1. β-TeO3, hole-type charge carriers: PBEsol on HSE06 bands (remark: At their thermal speed the carriers would travel less than 0.5 nm between collisions, so transport in bands, which the calculation assumes, doesn't hold) total density-of-states effective mass at 300 K 9.2 mₑ, effective density of states N_eff at 300 K 70 ×10¹⁹ per cm³, calculated Seebeck coefficient S at 300 K and 1 × 10¹⁸ cm⁻³ 700 μV K⁻¹, modeled (S²σ)_max at 300 K 8.6 μW/(cm K²), electronic part of the relative permittivity (εel) 4.30, static dielectric constant ε0 12.9